## ZrTi3N (zirconium titanium nitride) in Pm-3m, No. 221
r²SCAN results
total spin moment per formula unit: 0.00 μB

## Ca3Pt2Ga2 in Pbcm
r²SCAN results
total spin moment per formula unit: 0.00 μB

## spinel CdCr2S4
revTPSS results
total spin moment per formula unit: 6.00 μB

## Tl2C2O4 in P21/c, No. 14
r2SCAN+rVV10 results
total spin moment per formula unit: 0.00 μB

## Ba2TiO3F in P4/nmm
r2SCAN+U results
total spin moment per formula unit: 0.00 μB

## Re4S2Se5Te in P3m1, No. 156
DFT-LDA results
total spin moment per formula unit: 0.00 μB

## CrTi6C4Si in P-6m2
r²SCAN results
remark: another spin order may be lower
total spin moment per formula unit: 2.26 μB

## SrRh3Co3As4 in P-6m2
GGA-PBE results
remark: other calculations of this phase find no net moment
total spin moment per formula unit: 0.75 μB

## BaZnOSe in Cmcm
HSEsol results
total spin moment per formula unit: 0.00 μB

## NaV2O5 (sodium vanadium oxide) in Pmmn, No. 59
r2SCAN+U results
total spin moment per formula unit: 0.00 μB

## Eu-In-Al compound EuIn2Al2 in Imm2, No. 44
LAK results
remark: another spin order may be lower
total spin moment per formula unit: 6.98 μB

## BiAlO3 (bismuth aluminum oxide) in P4mm, No. 99
r²SCAN results
total spin moment per formula unit: 0.00 μB